First-principles data

compound; symmetry; method; Tc (aniso. Eliashberg) [K]
ZrNbC2; P4/nmm; anisotropic Eliashberg theory in PBEsol; 11.0